Crystal  Symmetry  Functional  Cell volume V [Å³]  Number of atoms in the cell
ordered Hf0.5Ti0.5Au4Zn3  Cmmm  MACE-MPA-0 (machine-learned potential)  535.9  32